Simulation summary

DFT-r2SCAN gives ordered chalcopyrite zinc tin phosphide a unit cell volume of 361.6 Å³, a number of atoms in the cell of 16 and a volume per atom of 22.60 Å³.